DFT results

Compound; Symmetry; System; Theory; Remark; Result
BeFeF5; No. 36; double counting: following, kelvin: 600; PBEsol+DMFT at 600 K, paramagnetic; -; "paramagnet's gap by DMFT 5.5 eV; paramagnet's largest lasting local moment along one axis by DMFT 4.8 μB; largest instantaneous local moment along one axis by DMFT 4.83 μB"
KSi; No. 218; -; r2SCAN; -; "density 1.78 g/cm³; energy above competing phases -124 meV/atom; cohesive energy 2.90 eV/atom"
Sr2ScSbO6; P21/c; -; r2SCAN; without LO-TO splitting; highest zone-center phonon frequency 778 cm-1
hexagonal GeSb4Te7; -; -2.4% biaxial strain in the (0001) plane; LDA; -; "energy relative to the unstrained cell 9.395 meV/atom; mean in-plane stress, positive in tension -2.112 GPa"